DFT results

WMo₂Si₆ (space group No. 21) by DFT (r2SCAN) -> unit cell volume (Z = 2) 239.9 Å³
KTlI₂ (space group No. 160) by DFT (PBEsol) -> unit cell volume (hexagonal axes) 507.6 Å³, number of formula units Z 3
Nb₄As₂O (space group No. 187) by DFT (PBEsol) -> unit cell volume 114.7 Å³, number of formula units Z 1
FeTi₂O₂(PO₄)₂ (space group No. 14) by r2SCAN+U -> unit cell volume 350.1 Å³, number of formula units Z 2, volume per atom 11.67 Å³
B2 NiMn (space group No. 221) by MEAM (force field) -> unit cell volume (2 atoms) 23.36 Å³
ZrZn₂Ga (space group No. 139) by PET-OMAD-S (machine-learned potential) -> unit cell volume 132.1 Å³, number of formula units Z 2
ordered Na₀.₂₅Li₀.₇₅H (space group No. 221) by vdW-DF-cx -> unit cell volume (8 atoms) 80.22 Å³, volume per atom 10.03 Å³
IrPt₂ (space group No. 12) by SOGGA11 -> unit cell volume 89.25 Å³, number of atoms in the cell 6, volume per atom 14.87 Å³
EuRhIr (space group No. 74) by DFT (r2SCAN) -> unit cell volume 219.6 Å³, number of formula units Z 4
ScTi₂Al₄ (space group No. 139) by hybrid DFT (HSE06) -> unit cell volume 243.7 Å³, number of formula units Z 2
LiGaGe (space group No. 186) by r2SCAN+rVV10 -> unit cell volume (Z = 2) 101.2 Å³, volume per atom 16.87 Å³
Cs2Pd2PtSe4 (space group Fmmm) by MACE-MPA-0 (machine-learned potential) -> unit cell volume 1100 Å³, number of atoms in the cell 36
Ca₃Ru₄Ge₄ (space group No. 217) by DFT (r2SCAN) -> unit cell volume (22 atoms) 431.9 Å³
fcc iridium by DFT (PBEsol) -> unit cell volume (4 atoms) 56.14 Å³
La₃O₂NBr₂ (space group No. 156) by r2SCAN+rVV10 -> unit cell volume 180.7 Å³, number of formula units Z 1
Co₄InGe₃ (space group No. 146) by DFT (r2SCAN) -> unit cell volume (hexagonal axes, 24 atoms) 316.1 Å³, volume per atom 13.17 Å³
CaCu₆Al₆ (space group No. 71) by DFT (r2SCAN) -> unit cell volume 373.1 Å³, number of formula units Z 2
CaBi₂SnO₆ (space group No. 148) by DFT (PBE) -> unit cell volume (hexagonal axes) 468.7 Å³, number of formula units Z 3
MgGa₂SiN₄ (space group No. 121) by DFT (PBEsol) -> unit cell volume (Z = 2) 175.5 Å³
In₄SbP₃ (space group No. 215) by DFT (PBEsol) -> unit cell volume 220.5 Å³, number of formula units Z 1
NiPd2Te2 (space group P321) by DFT (r2SCAN) -> unit cell volume 304.5 Å³, number of atoms in the cell 15
w-aluminum nitride by r2SCAN+rVV10 -> unit cell volume 41.48 Å³, number of atoms in the cell 4
VTaSiC₃ (space group No. 156) by DFT (PBEsol) -> unit cell volume 70.92 Å³, number of atoms in the cell 6
GaAlN2 (space group I-42d) by MS-B86bl -> unit cell volume 176.7 Å³, number of formula units Z 4, volume per atom 11.04 Å³
Hf₃SnO₈ (space group No. 12) by DFT (r2SCAN) -> unit cell volume (Z = 2) 299.1 Å³
LaZn₃Si (space group No. 107) by DFT (r2SCAN) -> unit cell volume (10 atoms) 187.4 Å³, volume per atom 18.74 Å³
SbS₂ (space group No. 12) by r2SCAN+rVV10 -> unit cell volume (Z = 8) 574.7 Å³
Al₂GeSiO₇ (space group No. 8) by DFT (r2SCAN) -> unit cell volume 229.4 Å³, number of formula units Z 2
Ga₂Al₅P₄Bi₃ (space group No. 160) by DFT (PBEsol) -> unit cell volume (hexagonal axes, Z = 3) 1040 Å³, volume per atom 24.75 Å³
CsSn (space group No. 63) by PET-OMAD-S (machine-learned potential) -> unit cell volume 370.8 Å³, number of formula units Z 4
Bi₄Te₃Se₃ (space group No. 166) by GFN1-xTB (tight binding) -> unit cell volume (hexagonal axes) 846.1 Å³, number of formula units Z 3
SrHgSi (space group P63/mmc) by PET-OMat-S (machine-learned potential) -> unit cell volume (Z = 2) 160.9 Å³